DFT results

According to PBE+D3(BJ), BiSe [P21/c] has a conventional cell volume (Z = 4) of 236.9 Å³. According to MACE-MPA-0 (machine-learned potential), trigonal Na₂LiMnH₆ [P-3m1] has a conventional cell volume (Z = 1) of 115.7 Å³ and a volume per atom of 11.57 Å³. At the MACE-MPA-0 (machine-learned potential) level, BaPbTi2O6 [I4mm] (remark: doubtful: it relaxed to a cell whose proportions differ from the given one's by over 8%) shows a conventional cell volume of 276.9 Å³ and a number of formula units Z of 2. According to PET-OMat-S (machine-learned potential), Ca6ZrO8 [Fm-3m] has a conventional cell volume (60 atoms) of 891.3 Å³ and a volume per atom of 14.86 Å³. According to r2SCAN+U, Cs2FeO(PO4) [Cc] has a conventional cell volume of 695.5 Å³ and a number of formula units Z of 4. According to PBEsol+D3(BJ), fcc Ar has a conventional cell volume of 155.8 Å³ and a number of atoms in the cell of 4. At the r2SCAN+rVV10 level, rhombohedral ordered Sn₀.₅Si₀.₅F₃ [R-3] shows a conventional cell volume (hexagonal axes) of 310.1 Å³ and a number of atoms in the cell of 24. At the r²SCAN level, NiAs-type AlAs shows a conventional cell volume (Z = 2) of 72.32 Å³. At the r2SCAN+rVV10 level, monoclinic CrMnSe₄ [P2/m] shows a conventional cell volume (Z = 1) of 123.1 Å³ and a volume per atom of 20.52 Å³. According to HSE06, monoclinic Na₃BiO₄ [P2/c] has a conventional cell volume (Z = 2) of 208.5 Å³. According to r2SCAN+rVV10, trigonal Ge₂As₂Te₅ [P-3m1] has a conventional cell volume (9 atoms) of 246.7 Å³ and a volume per atom of 27.41 Å³. According to PBEsol, monoclinic YIr₃GaSi [C2/m] has a conventional cell volume (24 atoms) of 391.4 Å³. At the PET-OMat-S (machine-learned potential) level, hexagonal Zr₆FeGa₂ [P-62m] shows a conventional cell volume (9 atoms) of 179.2 Å³. At the SevenNet-0 (machine-learned potential) level, orthorhombic Mn₆Co₅Ni [Immm] shows a conventional cell volume (Z = 2) of 296.3 Å³. At the SevenNet-0 (machine-learned potential) level, tetragonal Li₂CdSnS₄ [I-42m] shows a conventional cell volume of 372.5 Å³, a number of atoms in the cell of 16 and a volume per atom of 23.28 Å³. According to rVV10, orthorhombic ZnSnO₂ [Imma] has a conventional cell volume (16 atoms) of 283.7 Å³. At the PBEsol level, 2H-AlP shows a conventional cell volume (Z = 2) of 81.87 Å³. At the r²SCAN level, monoclinic TaRh₂B₂ [Cc] shows a conventional cell volume (Z = 4) of 224.6 Å³. According to PBEsol, monoclinic NaLaZn₃CdP₄ [Pm] has a conventional cell volume (10 atoms) of 198.3 Å³. At the r²SCAN level, rhombohedral SrScMg₂In₄ [R-3m] shows a conventional cell volume (hexagonal axes) of 639.8 Å³ and a number of atoms in the cell of 24. At the r²SCAN level, tetragonal ordered La₂Pt₃Zn₀.₅Hg₀.₅Sn₄ [I-42m] shows a conventional cell volume of 925.0 Å³, a number of atoms in the cell of 40 and a volume per atom of 23.13 Å³. According to PET-OMAD-S (machine-learned potential), CdZn6O7 [R3m] has a conventional cell volume (hexagonal axes, 42 atoms) of 517.8 Å³ and a volume per atom of 12.33 Å³. According to rev-vdW-DF2, seligmannite PbCuAsS₃ has a conventional cell volume (24 atoms) of 542.9 Å³. At the PET-MAD-S 1.6 (machine-learned potential) level, tetragonal Cd₂SePo [I-42d] shows a conventional cell volume of 531.3 Å³ and a number of atoms in the cell of 16. At the r2SCAN+rVV10 level, orthorhombic NaLi₂In₃Se₃S₃ [I2₁2₁2₁] shows a conventional cell volume (48 atoms) of 1224 Å³. According to r2SCAN+rVV10, Cs8K8Pb15TcCl48 [P1] has a conventional cell volume (Z = 1) of 2618 Å³. According to PBEsol, AlInN2 [R-3m] has a conventional cell volume (hexagonal axes) of 125.1 Å³, a number of formula units Z of 3 and a volume per atom of 10.42 Å³. According to PBEsol, tetragonal ScTiCuGa [P4mm] has a conventional cell volume (Z = 1) of 63.65 Å³. At the LDA level, MoSe2 [R-3m] shows a conventional cell volume (hexagonal axes, Z = 6) of 346.4 Å³. At the r2SCAN+rVV10 level, NaLi2Sb [Fm-3m] shows a conventional cell volume of 311.5 Å³ and a number of atoms in the cell of 16. At the r²SCAN level, cubic Mg₃Te₂Cl₂ [I2₁3] shows a conventional cell volume of 710.0 Å³ and a number of atoms in the cell of 28. At the PBE level, tetragonal Nd₂TiAlO₆ [P4/mmm] (remark: not the ground state) shows a conventional cell volume of 114.9 Å³ and a number of formula units Z of 1.